CuAlTe2 (space group I-42d), Al on Cu's site, in the growth that favours it most | r²SCAN+rVV10 with HSE06 band edges (remark: further charges may be stable) | defect formation energy ΔHD,q (q = +2, EF = EV) -0.07 eV | defect formation energy ΔHD,q (q = +1, EF = EV) 1.33 eV | defect formation energy ΔHD,q (q = 0, EF = EV) 2.16 eV | defect formation energy ΔHD,q (q = -1, EF = EV) 4.40 eV | defect formation energy ΔHD,q (q = -2, EF = EV) 6.66 eV | defect formation energy ΔHD,q (q = -3, EF = EV) 9.02 eV
Ta₂Ba₄O₉ (space group P6₃/m), Cl replacing O (Cl_O), 12i site at (0.11, 0.36, 0.61), under the growth conditions most favorable for the defect | r²SCAN with HSE06 band edges (remark: further charges may be stable) | defect formation energy ΔHD,q (q = 0, EF = EV) 2.29 eV | defect formation energy ΔHD,q (q = -1, EF = EV) 7.12 eV
Al4C2SeS (space group I-4), Mg on Al's site, in the growth that favours it most | r²SCAN with HSE06 band edges | defect formation energy ΔHD,q (q = 0, EF = EV) 2.74 eV | defect formation energy ΔHD,q (q = -1, EF = EV) 3.72 eV
Pd₂La₂O₅ (space group P4₂/m), Hf replacing La (Hf_La), Δμ at the growth limit of lowest defect ΔHf | r²SCAN with HSE06 band edges (remark: further charges may be stable) | defect formation energy ΔHD,q (q = +1, EF = EV) 0.45 eV
In₂ZnCu₂S₅ (space group Cm), Zn-site vacancy (V_Zn), Δμ at the growth limit of lowest defect ΔHf | r²SCAN with HSE06 band edges (remark: further charges may be stable) | defect formation energy ΔHD,q (q = -1, EF = EV) 1.05 eV | defect formation energy ΔHD,q (q = -2, EF = EV) 1.96 eV
Mg₃CaSiN₄ (space group I4₁/a), Mg-on-Ca antisite (Mg_Ca), Δμ at the growth limit of lowest defect ΔHf | r²SCAN with HSE06 band edges | defect formation energy ΔHD,q (q = 0, EF = EV) 0.88 eV | defect formation energy ΔHD,q (q = -1, EF = EV) 4.72 eV | defect formation energy ΔHD,q (q = -2, EF = EV) 9.12 eV
Cd3SeS2 (space group Fdd2), N on S's site, site 8a at 0 0 0.63, in the growth that favours it most | r²SCAN+rVV10 with HSE06 band edges | defect formation energy ΔHD,q (q = +3, EF = EV) 3.19 eV | defect formation energy ΔHD,q (q = +2, EF = EV) 3.16 eV | defect formation energy ΔHD,q (q = 0, EF = EV) 3.33 eV | defect formation energy ΔHD,q (q = -1, EF = EV) 3.90 eV
Ag2Ga2Te3Se (space group C2), Tb on Ag's site, in the growth that favours it most | r²SCAN+rVV10 with HSE06 band edges (remark: further charges may be stable) | defect formation energy ΔHD,q (q = +2, EF = EV) 1.47 eV | defect formation energy ΔHD,q (q = +1, EF = EV) 2.45 eV | defect formation energy ΔHD,q (q = 0, EF = EV) 3.39 eV
In₄CdAs₄Se (space group R3m), Sn replacing In (Sn_In), 3a site (0, 0, 0.4), most favorable growth conditions for the defect | r²SCAN+rVV10 with HSE06 band edges (remark: Its formation energy is below zero at every Fermi level, so either the crystal takes up this defect in bulk, or a competing phase that would limit it isn't listed) | defect formation energy ΔHD,q (q = +1, EF = EV) -0.68 eV | defect formation energy ΔHD,q (q = 0, EF = EV) -0.25 eV
orthorhombic BeSiN₂ (space group Pna2₁), N self-interstitial (Nᵢ), Δμ at the growth limit of lowest defect ΔHf | r²SCAN with HSE06 band edges | defect formation energy ΔHD,q (q = +3, EF = EV) 3.63 eV | defect formation energy ΔHD,q (q = +2, EF = EV) 3.61 eV | defect formation energy ΔHD,q (q = +1, EF = EV) 4.45 eV | defect formation energy ΔHD,q (q = 0, EF = EV) 6.84 eV | defect formation energy ΔHD,q (q = -1, EF = EV) 10.34 eV | defect formation energy ΔHD,q (q = -2, EF = EV) 16.56 eV
SiSeS (space group C2/m), H at an interstitial site (Hᵢ), Δμ at the growth limit of lowest defect ΔHf | r²SCAN+rVV10 with HSE06 band edges | defect formation energy ΔHD,q (q = +1, EF = EV) 0.41 eV | defect formation energy ΔHD,q (q = 0, EF = EV) 2.63 eV | defect formation energy ΔHD,q (q = -1, EF = EV) 3.95 eV
Ag2CdSiTe2Se2 (space group C2), Si vacancy, in the growth that favours it most | r²SCAN+rVV10 with HSE06 band edges | defect formation energy ΔHD,q (q = -4, EF = EV) 7.04 eV
GaMg₂AgS₄ (space group I4̄2m), Al replacing Mg (Al_Mg), Δμ at the growth limit of lowest defect ΔHf | r²SCAN with HSE06 band edges (remark: further charges may be stable) | defect formation energy ΔHD,q (q = +1, EF = EV) -1.45 eV | defect formation energy ΔHD,q (q = -1, EF = EV) 5.48 eV
Ga₂Ca₃P₄ (space group C2/c), H at an interstitial site (Hᵢ), Δμ at the growth limit of lowest defect ΔHf | r²SCAN with HSE06 band edges | defect formation energy ΔHD,q (q = +1, EF = EV) 0.82 eV | defect formation energy ΔHD,q (q = -1, EF = EV) 1.77 eV
Au₃SbS₃ (space group R3c), O replacing S (O_S), Δμ at the growth limit of lowest defect ΔHf | r²SCAN with HSE06 band edges (remark: further charges may be stable) | defect formation energy ΔHD,q (q = +2, EF = EV) 2.19 eV | defect formation energy ΔHD,q (q = 0, EF = EV) 1.35 eV | defect formation energy ΔHD,q (q = -2, EF = EV) 5.29 eV
Zn₇CdSe₈ (space group F4̄3m), Se-site vacancy (V_Se), Wyckoff site 16e at 0.87, 0.87, 0.87, growth conditions giving the lowest defect formation energy | r²SCAN with HSE06 band edges (remark: further charges may be stable) | defect formation energy ΔHD,q (q = +2, EF = EV) -0.46 eV | defect formation energy ΔHD,q (q = +1, EF = EV) 0.86 eV | defect formation energy ΔHD,q (q = 0, EF = EV) 1.55 eV
Ba₂MgB₂O₆ (space group R3̄m), Al replacing Mg (Al_Mg), Δμ at the growth limit of lowest defect ΔHf | r²SCAN with HSE06 band edges | defect formation energy ΔHD,q (q = +1, EF = EV) -2.90 eV | defect formation energy ΔHD,q (q = -1, EF = EV) 7.02 eV
ZnCd₄Te₅ (space group R3m), Te-site vacancy (V_Te), 3a site (0, 0, 0.15), most favorable growth conditions for the defect | r²SCAN+rVV10 with HSE06 band edges (remark: further charges may be stable) | defect formation energy ΔHD,q (q = +2, EF = EV) 0.26 eV | defect formation energy ΔHD,q (q = +1, EF = EV) 1.65 eV | defect formation energy ΔHD,q (q = 0, EF = EV) 1.90 eV | defect formation energy ΔHD,q (q = -1, EF = EV) 3.46 eV | defect formation energy ΔHD,q (q = -2, EF = EV) 5.05 eV
V₂ZnO₆ (space group Pbcn), Zn self-interstitial (Znᵢ), Δμ at the growth limit of lowest defect ΔHf | r²SCAN with HSE06 band edges | defect formation energy ΔHD,q (q = +2, EF = EV) -2.45 eV
ilmenite-type TiZnO₃, Cl replacing O (Cl_O), Δμ at the growth limit of lowest defect ΔHf | r²SCAN with HSE06 band edges (remark: further charges may be stable) | defect formation energy ΔHD,q (q = 0, EF = EV) 2.66 eV
HfBi₂CaO₆ (space group R3), O-site vacancy (V_O), 9b position, fractional coordinates 0.03, 0.75, 0.61, optimal growth conditions for forming the defect | r²SCAN with HSE06 band edges (remark: further charges may be stable) | defect formation energy ΔHD,q (q = +2, EF = EV) -2.93 eV | defect formation energy ΔHD,q (q = +1, EF = EV) -0.17 eV | defect formation energy ΔHD,q (q = 0, EF = EV) 2.29 eV
SrP3 (space group C2/m), As on P's site, site 8j at 0.15 0.25 0.99, in the growth that favours it most | r²SCAN with HSE06 band edges | defect formation energy ΔHD,q (q = +2, EF = EV) 0.59 eV | defect formation energy ΔHD,q (q = +1, EF = EV) 0.22 eV | defect formation energy ΔHD,q (q = 0, EF = EV) 0.07 eV
orthorhombic CdNaAs (space group Pnma), holmium dopant on a sodium site, growth conditions giving the lowest defect formation energy | r²SCAN with HSE06 band edges (remark: further charges may be stable) | defect formation energy ΔHD,q (q = +2, EF = EV) 0.38 eV | defect formation energy ΔHD,q (q = +1, EF = EV) 0.60 eV | defect formation energy ΔHD,q (q = 0, EF = EV) 0.83 eV
Zn₄Te₃Se (space group P4̄3m), Li replacing Zn (Li_Zn), Δμ at the growth limit of lowest defect ΔHf | r²SCAN+rVV10 with HSE06 band edges | defect formation energy ΔHD,q (q = 0, EF = EV) 0.97 eV | defect formation energy ΔHD,q (q = -1, EF = EV) 1.05 eV